| Crystal | Space group | measured | Theory | Result |
|---|---|---|---|---|
| Zn2SeS | P-4m2 | - | r2SCAN | elastic shear modulus 32.7 GPa; modulus of elasticity in tension 85.1 GPa; Poisson ratio 0.30; mass density 4.76 g/cm3; bulk modulus −V(∂P/∂V) 71.5 GPa; universal elastic anisotropy (A<sub>U</sub>) 0.83 |
| Sc<sub>3</sub>Co<sub>2</sub>IrSn<sub>3</sub> | P-62m | - | r2SCAN | elastic shear modulus 54.0 GPa; modulus of elasticity in tension 139 GPa; Poisson ratio 0.29; mass density 8.01 g/cm3; bulk modulus −V(∂P/∂V) 106 GPa; universal elastic anisotropy (A<sub>U</sub>) 0.96 |
| LaAg(SO<sub>4</sub>)<sub>2</sub> | P-1 | - | r2SCAN | elastic shear modulus 28.1 GPa; modulus of elasticity in tension 74.9 GPa; Poisson ratio 0.33; mass density 4.74 g/cm3; bulk modulus −V(∂P/∂V) 72.5 GPa; universal elastic anisotropy (A<sub>U</sub>) 0.84 |
| Y<sub>2</sub>Sc<sub>3</sub>Si<sub>4</sub> | P2<sub>1</sub>/c | - | r2SCAN | elastic shear modulus 61.9 GPa; modulus of elasticity in tension 152 GPa; Poisson ratio 0.23; mass density 3.84 g/cm3; bulk modulus −V(∂P/∂V) 93.3 GPa; universal elastic anisotropy (A<sub>U</sub>) 0.10 |
| Rb<sub>2</sub>Hg<sub>3</sub>Se<sub>4</sub> | Ibam | - | r2SCAN+rVV10 | elastic shear modulus 8.7 GPa; modulus of elasticity in tension 23.3 GPa; Poisson ratio 0.35; mass density 6.64 g/cm3; bulk modulus −V(∂P/∂V) 25.4 GPa; universal elastic anisotropy (A<sub>U</sub>) 2.8 |
| MnF2 | Pbcn | density 3.99 g/cm³ (orthorhombic high-pressure phase (II), X-ray density, X-ray diffraction); MnF2 (rutile, P42/mnm): shear modulus 29.99 GPa (293 K, Hill average of single-crystal constants, pulse ultrasonic), Poisson's ratio 0.343 (298 K, Hill average from single-crystal elastic constants, resonance), bulk modulus 89.1 GPa (293 K, isothermal, Hill average of single-crystal constants, pulse ultrasonic) | r2SCAN+U | elastic shear modulus 25.4 GPa; modulus of elasticity in tension 69.0 GPa; Poisson ratio 0.36; mass density 3.99 g/cm3; bulk modulus −V(∂P/∂V) 79.6 GPa; universal elastic anisotropy (A<sub>U</sub>) 1.1 |
| Ba<sub>2</sub>Cu<sub>2</sub>Se<sub>2</sub>S | C2/m | - | r2SCAN+rVV10 | elastic shear modulus 26.9 GPa; modulus of elasticity in tension 69.4 GPa; Poisson ratio 0.29; mass density 5.85 g/cm3; bulk modulus −V(∂P/∂V) 54.8 GPa; universal elastic anisotropy (A<sub>U</sub>) 0.72 |
| ordered Mg<sub>0.5</sub>Zn<sub>0.5</sub>Al<sub>2</sub> | Cmc2<sub>1</sub> | - | r2SCAN | elastic shear modulus 29.8 GPa; modulus of elasticity in tension 79.2 GPa; Poisson ratio 0.33; mass density 3.29 g/cm3; bulk modulus −V(∂P/∂V) 77.1 GPa; universal elastic anisotropy (A<sub>U</sub>) 0.28 |
| Mo3Al8 | C2/m | density 5.049 g/cm³ (monoclinic, phase stable above 1403 K, X-ray) | r2SCAN | elastic shear modulus 116 GPa; modulus of elasticity in tension 278 GPa; Poisson ratio 0.20; mass density 5.10 g/cm3; bulk modulus −V(∂P/∂V) 153 GPa; universal elastic anisotropy (A<sub>U</sub>) 0.28 |
| LiTaOsSn | F-43m | - | r2SCAN | elastic shear modulus 88.5 GPa; modulus of elasticity in tension 229 GPa; Poisson ratio 0.30; mass density 13.1 g/cm3; bulk modulus −V(∂P/∂V) 188 GPa; universal elastic anisotropy (A<sub>U</sub>) 0.55 |
| ThWN3 | Pnma | - | r2SCAN | elastic shear modulus 118.9 GPa; modulus of elasticity in tension 312 GPa |
| Na<sub>2</sub>Ti<sub>9</sub>N<sub>12</sub> | C2/m | - | PBEsol | elastic shear modulus 91 GPa; modulus of elasticity in tension 227 GPa |